CaF2 [Fm-3m], -3% biaxial strain in the (110) plane by HSE -> theoretical direct gap Eg,dir 9.691 eV, reciprocal of the direction-averaged inverse hole effective mass 1.829 m0, ⟨σ∥⟩ (tension positive) -4.948 GPa; vs lab value: unstrained CaF2 (fluorite, Fm-3m): smallest direct gap = 11.7 eV (single crystal, Γ15-Γ1 interband transition, above exciton peak, reflection spectra)
CsFeScTe3 [P21/m] by r2SCAN+rVV10 -> abs(m_spin) on Fe (SOC) 3.33 μB
NiRb2Se3 [Cmcm] by r²SCAN -> atomic volume 30.1 Å³/atom
BaAgAsO4 [Cmcm] by r2SCAN+D3(BJ)-ATM -> average electron effective mass 0.38 m0
ThCr2Si2-type BaCo2As2 [I4/mmm], (001) surface, ending in half a plane of Ba over As by r²SCAN -> out-of-plane displacement of outer barium atoms (positive away from the slab centre) -0.38 Å
Zr3Yb4O12 [P1] by r²SCAN -> E above hull 0.0 meV atom⁻¹, energy of cohesion 6.74 eV atom⁻¹, mass density 7.96 g/cm^3, heat of formation with spin-orbit effects included -3.646 eV atom⁻¹
NbCuF6 [Fm-3m] by HSE06 with spin–orbit coupling (remark: The electrons are so heavy that they may hop rather than move in bands, which the calculation assumes) -> σ/τ at zero doping and T = 900 K 0.00020 ×10¹⁸ per Ω m s
BaS3 [P-42_1m], As-on-S substitution, site 2c at 0 0.5 0.21, in the growth that favours it most by r2SCAN+rVV10 with HSE06 band edges -> defect formation energy at the valence band maximum (q = +1) 0.69 eV, defect formation energy at the valence band maximum (q = 0) 1.12 eV, defect formation energy at the valence band maximum (q = -1) 2.40 eV
NpOF3 [C2/m] by r2SCAN+rVV10 -> E above hull 107 meV atom⁻¹, energy of cohesion 5.60 eV atom⁻¹, mass density 6.94 g/cm^3, heat of formation with spin-orbit effects included -3.536 eV atom⁻¹
BiYLa [P4/nmm], (100)-oriented surface, 11.5 Å film by BEEF-vdW (remark: doubtful: it includes the strain energy of another functional's geometry) -> γ_surf 0.93 J/m²
PtCaAs [I4_1md], (001)-oriented surface, Pt termination above As, Ca and Pt and, on the other side, Ca termination above As, Pt, Ca, As, Pt, Ca, As and Pt by r²SCAN -> average surface energy of the two slab faces 1.13 J/m², average tensile surface stress (τ11 + τ22)/2 0.4 N/m
Ba2Pd3Zn5 [Ibam] by r²SCAN -> interband ε2 at 0.5 eV 66, interband ε2 at 0.75 eV 43, interband ε2 at 1 eV 32, interband ε2 at 1.25 eV 25, interband ε2 at 1.5 eV 25, interband ε2 at 2 eV 15
HgSbAs [P3m1] by r2SCAN+rVV10 -> Fermi-level density of states 0.27 per eV per atom
WZnCa2N4 [Pmn2_1] by r²SCAN -> maximum polar LO phonon wavenumber 925 cm⁻¹
CoLa3Ca [Pm-3m] by r²SCAN -> mass density 4.91 g/cm^3
β-RbMnCl3·2H2O, (021)-oriented surface, Cl0.5H (out of ClH) termination above a half-occupied layer of RbMnClH2O2, 0.5 Cl (out of ClH) and ClH, from the bulk band edges by r2SCAN+U -> CBM depth below vacuum 1.70 eV
Li2KPSe4 [I-42m] by r2SCAN+rVV10 shifted to the HSE06 gap -> theoretical excess of the optical onset over the energy gap 1.01 eV, energy at which direct absorption first reaches 10 per micrometre 4.08 eV, α_direct at λ = 589 nm 0.00 per μm, ideal solar cell efficiency η (thickness L = 0.5 μm, direct absorption) 3.3 %
PrRu2Si2 [I4/mmm] by r²SCAN -> shear modulus 86.3 GPa, elastic modulus (E) 214 GPa, ν 0.24, mass density 7.57 g/cm^3, bulk modulus 132 GPa, universal anisotropy factor AU 0.30
VCuCsCl6 [C2] by r2SCAN+U+rVV10 -> electron m* at 3° relative to [101] 7.4 m0, b-axis electron effective mass 12 m0, electron m* at 7° relative to [10−1] 32 m0
α-TeO2 [P41212], Br substituting for O, 1 in 16 by r²SCAN -> lattice parameter c 8.234 Å, mean distance between the dopant and its 2 nearest neighbours 2.841 Å, change in average atomic volume 12.57 %
PaAcS4 [P4/mmm] by r2SCAN+rVV10 shifted to the HSE06 gap -> theoretical excess of the optical onset over the energy gap 0.79 eV, energy at which direct absorption first reaches 10 per micrometre 2.31 eV, α_direct at λ = 589 nm 0.95 per μm, ideal solar cell efficiency η (thickness L = 0.5 μm, direct absorption) 14.8 %
tetragonal spinel Mn2CuO4 by r2SCAN+U -> visible light transmittance of a 10 nm film 74 %, energy width ΔE of the hyperbolic window 0.00 eV, avg. Im ε_inter for λ from 800 to 2500 nm 9.1
SnMgCu2Se4 [I-4] by HSE -> theoretical Eg (direct) 0.97 eV
PtNiFe [Cc] by r²SCAN -> Fermi-level density of states 0.68 per eV per atom
GaFe6Ge [P4/mmm] by r²SCAN -> site-resolved magnetic moment (Ga) -0.17 μB, site-resolved magnetic moment (Ge) -0.16 μB
AlAg6MgBa2 [R-3m] by r²SCAN -> interband ε2 at 3 eV 5.5, interband ε2 at 5 eV 3.9
Zn2InPN4 [Pmn21] by r²SCAN -> longitudinal e_max 0.93 C/m², longitudinal d_max 3.9 pC/N, largest piezoelectric shear constant d 6.6 pC/N, magnitude of the hydrostatic piezoelectric strain constant 0.5 pC/N, maximum g33 over all directions 36.7 mV m/N, (k_t²)_max 2.4 %
Cd3CaO4 [Cmmm], +1% biaxial strain in the (001) plane, other dimensions held by PET-MAD-S 1.6 (machine-learned potential) -> E_strain 2.416 meV atom⁻¹, ⟨σ∥⟩ (tension positive) 2.869 GPa
InNb2C [R3m] by r²SCAN -> Fermi-level density of states 0.45 per eV per atom
Al4Fe5Si [P4/mmm] by r²SCAN -> atomic volume 12.0 Å³/atom
TiAg2F6 [P4_2/mnm], O-on-F substitution, site 8j at 0.32 0.32 0.37, in the growth that favours it most by r2SCAN with HSE06 band edges (remark: further charges may be stable) -> defect formation energy at the valence band maximum (q = 0) 0.97 eV, defect formation energy at the valence band maximum (q = -1) 2.89 eV
Sn4TeS7 [P3m1], +3% biaxial strain in the (0001) plane, other dimensions held by MACE-MPA-0+D3(BJ) (machine-learned potential) -> E_strain 19.09 meV atom⁻¹, ⟨σ∥⟩ (tension positive) 3.991 GPa